crystal  symmetry  theory  remark  result
MoFe2Al  Fm-3m  PBEsol  not the ground state  volume of the unit cell 193.2 Å³; number of formula units Z 4
Cr3Fe  Cmcm, No. 63  PBEsol  -  volume of the unit cell (16 atoms) 175.1 Å³
CsRbPdGe2  P-6m2, No. 187  HISS+SOC  -  volume of the unit cell 226.4 Å³; number of formula units Z 1
Ni2AuAg  Fm-3m  AM05  -  volume of the unit cell (16 atoms) 215.5 Å³
SnAu2F8  P-1, No. 2  r2SCAN+D3(BJ)  -  volume of the unit cell (11 atoms) 158.3 Å³
VCo4Ga3  I4/mmm, No. 139  r²SCAN  -  volume of the unit cell (16 atoms) 187.8 Å³
KAsO3  R-3, No. 148  r²SCAN  -  volume of the unit cell (hexagonal axes) 1733 Å³; number of formula units Z 18; volume per atom 19.26 Å³
TiNiAs  P6_3/mmc, No. 194  HSE12s  -  volume of the unit cell (6 atoms) 80.52 Å³
BaPt  Fm-3m, No. 225  HSEsol  -  volume of the unit cell (8 atoms) 251.4 Å³
MgZnSe2  Cm  PBE+D3  -  volume of the unit cell 397.9 Å³; number of formula units Z 4
Ag2HgGeS4  I-4  MS1  -  volume of the unit cell 373.5 Å³; number of atoms in the cell 16
Mg9InGa2  P4/mmm, No. 123  SG4  -  volume of the unit cell 248.8 Å³; number of formula units Z 1
wurtzite InP  P6_3mc, No. 186  SOGGA  -  volume of the unit cell 100.4 Å³; number of formula units Z 2
BaSrZnCd3Al2Si2  P1, No. 1  HISS+SOC  -  volume of the unit cell 230.4 Å³; number of formula units Z 1; volume per atom 23.04 Å³
α-GaF3  -  PET-OMAD-S (machine-learned potential)  -  volume of the unit cell (hexagonal axes, Z = 6) 284.2 Å³
cobaltite (CoAsS)  -  PBEsol+U  -  volume of the unit cell (12 atoms) 167.6 Å³